gittinsite (CaZrSi₂O₇), T = 300 K by r2SCAN => frequency at 50% cumulative lattice thermal conductivity 95 1/cm, frequency at 90% cumulative lattice thermal conductivity 357 1/cm
Cd₄ZnSe₅ (R3m), T = 300 K by r2SCAN+rVV10 => frequency at 50% cumulative lattice thermal conductivity 29 1/cm, frequency at 90% cumulative lattice thermal conductivity 71 1/cm
Ti₅Te₄ (I4/m), T = 600 K by r2SCAN (remark: These force constants put the top of the spectrum at 262 cm⁻¹, where frozen waves give 276, so the fit is doubtful) => frequency at 50% cumulative lattice thermal conductivity 42 1/cm, frequency at 90% cumulative lattice thermal conductivity 102 1/cm
zinc-blende InAs (F-43m), at 300 K by r2SCAN+rVV10 => frequency at 50% cumulative lattice thermal conductivity 36 1/cm, frequency at 90% cumulative lattice thermal conductivity 71 1/cm